When the cubic LaAlO3 (110)/α-SrTa2O6 (001) interface is calculated with r2SCAN+rVV10, the work of separation is 2.37 J m⁻², the closest atomic contact across the interface is 1.85 Å and the interface dipole is 0.28 eV.
We ran r²SCAN on PdAl4Si (No. 166) and found that its plasma energy ħω_p is 5.82 eV, its rms electron group velocity at EF is 8.81 ×10⁵ m/s, its interconnect figure of merit ρλ is 13.6 ×10⁻¹⁶ Ω m², its smallest principal plasma frequency is 3.86 eV, its maximum Drude plasma frequency is 6.59 eV and its ρλ product along the best axis is 10.9 ×10⁻¹⁶ Ω m².
We ran r2SCAN with HSE06 band edges on an O self-interstitial in Al2Ge2O7 (No. 15) (in the growth that favours it most) and found that its charge-state +1 formation energy (EF at the VB maximum) is 0.99 eV, its charge-state 0 formation energy (EF at the VB maximum) is 3.41 eV, its charge-state -1 formation energy (EF at the VB maximum) is 6.07 eV and its charge-state -2 formation energy (EF at the VB maximum) is 8.92 eV.
We ran r²SCAN on Mg4Pd3Au2 (No. 12) and found that its computed band gap in the presence of spin-orbit coupling is 0.00 eV.
When PdTl6Te2 (Fm-3m) is calculated with r2SCAN+rVV10, the elastic shear modulus is 11 GPa and the Young's modulus (Y) is 29 GPa.
We ran r2SCAN+rVV10 on Ba2NiPt (No. 160) and found that its bare intraband plasma frequency ħω_p is 2.41 eV, its minimum principal-axis bare plasma energy ħω_p,min is 2.33 eV, its lowest plasmon energy is 7.74 eV, its percentage of solar radiation absorbed by an opaque slab is 54 %, its T_lum (film thickness 10 nm) is 36 % and its hyperbolic window width is 0.00 eV.
When interstitial Cu in WMoO6 (P21/c) is calculated with r²SCAN, the effective volume of one added copper atom is -15.6 Å³ and the net cell magnetic moment change ΔM for one added Cu atom is 0.00 μ_B.
When Zr2PdGe2 (No. 12) is calculated with HSE06, the computed energy gap is 0.00 eV.